Computed values

[r2SCAN+rVV10] cubic LaAlO3(110) (distorted by relaxation) on Pt(110) (remark: this method missed its lab check): film electronic permittivity (out-of-plane) = 4.47
[r2SCAN+rVV10] HfSiO4(110) on RuAl(100) (remark: this method missed its lab check): film electronic permittivity (out-of-plane) = 3.67
[r2SCAN+rVV10] Mg(OH)2(0001) on IrO2(101) (remark: this method missed its lab check): film electronic permittivity (out-of-plane) = 2.56
[r2SCAN+rVV10] a-SiO2 on 4H-SiC(0001), slab 3 of 3 (remark: not checked against measurements): film electronic permittivity (out-of-plane) = 2.21
[r2SCAN+rVV10] HfO2(011) [Pbca] on Al(111) (remark: this method missed its lab check): film electronic permittivity (out-of-plane) = 4.80
[r2SCAN+rVV10] Zr3GeO8(101) on single-layer WSe2 (remark: this method missed its lab check): film electronic permittivity (out-of-plane) = 4.86